Simulation summary

Compound & Functional & avg. m$_h$* at the HSE06 level [m_0] & lab value \\
\hline
zincite (zinc(II) oxide) & HSE06 with spin-orbit coupling where it matters, averaged at 300 K, over all directions & 2.04 & hole mass = 0.59 m_e (wurtzite, single value) \\